| Compound | Symmetry | Theory | Daylight through a 10 nm film [%] | Width of hyperbolic range [eV] | Mean interband ε2 from 800 to 2500 nm |
|---|---|---|---|---|---|
| CaPt$_{5}$Sc$_{4}$ | P4/mmm, No. 123 | DFT-r2SCAN | 49 | 0.00 | 29 |
| CaLaSe$_{4}$Sr$_{2}$ | P2/m, No. 10 | r2SCAN+rVV10 | 93 | 0.00 | 0.70 |
| AuSr$_{2}$ | Pnnm, No. 58 | DFT-r2SCAN | 45 | 0.00 | 23 |
| CaInTe$_{2}$ | P4/mmm, No. 123 | r2SCAN+rVV10 | 43 | 0.20 | 0.06 |